DFT results

Na2RhO2F [P-3m1] was studied in PBEsol+DMFT, where its largest lasting magnetic moment of any d shell in the paramagnetic regime equals 0.020 Bohr magnetons and its maximum instantaneous local moment of a d shell equals 0.997 Bohr magnetons.
monoclinic Ag₂SiTe₃ [No. 14] was studied in PBEsol (remark: doubtful), where its static k value equals 16.3.
Within HSE06, a Hᵢ-N_O pair in alpha-quartz SiO₂ (remark: N_O–H_i(-2) is lower with its parts further apart; shallow levels aren't counted) is found to have a minimum stable defect charge q of -2 e.
Within r2SCAN+rVV10, amorphous S-Sb-Ge-As (27 at.% Sb, 21 at.% Ge and 14 at.% As, balance S) (remark: a learned potential made the glass; its conductivities tend to be high) is found to have a κ_min (Cahill-Pohl, 300 K) of 0.37 W/m-K, a Cahill-Pohl lower limit to the thermal conductivity at high T of 0.38 W/m-K, a P-wave velocity VP of 2.85 km/s and a transverse sound speed cT of 1.62 km/s.
a (100)-oriented orthorhombic DyMn₂O₅ surface [No. 55] (top layer O, then O and Dy, from the bulk band edges) was studied in HSE06 (remark: 4f levels left out), where its surface electron affinity χ equals 3.42 eV.
Within r2SCAN, monoclinic C₆H₅O₄N₃ [No. 14] is found to have a high-frequency dielectric constant ε∞ (r2SCAN) of 3.37.
Within r2SCAN+U, RbCr(C2O4)2·2H2O [C2/m] is found to have a Vzz(C) of 3.45 ×10²¹ V/m² and an EFG asymmetry parameter η at the C site of 0.65.
Within r2SCAN, orthorhombic LaMg₂Pt [No. 63] is found to have an occupation n_5d per La atom of 2.6, an occupied La 5d band centre relative to EF of -2.08 eV, an occupation n_4f per La atom of 0.2, an occupied La 4f band centre relative to EF of -1.74 eV, an occupation n_5d per Pt atom of 9.2 and an occupied Pt 5d band centre relative to EF of -3.48 eV.
Cu5Au6Sb [P2/m] was studied in r2SCAN, where its average volume per atom equals 15.7 Å3/atom.
tetragonal MoNiIr₂ [No. 139] was studied in r2SCAN, where its mean net atomic charge of Mo from Bader analysis equals 1.14 e, its mean net atomic charge of Ni from Bader analysis equals 0.09 e and its mean net atomic charge of Ir from Bader analysis equals -0.62 e.
Within r2SCAN+rVV10, Sr2PdAu3Sb4 [P-4m2] is found to have an imaginary part of the interband dielectric function at 3 eV of 13 and an imaginary part of the interband dielectric function at 5 eV of 7.1.
a (111)-oriented cubic CuReO₄ surface [No. 227] was studied in the study of adsorption in HSE06 (starting from r2SCAN's structures), where its E_ads of H₂O (HSE06) equals -0.24 eV, its E_ads of NH₃ (HSE06) equals -0.51 eV and its HSE06 adsorption energy difference (H₂O minus NH₃) equals 0.27 eV.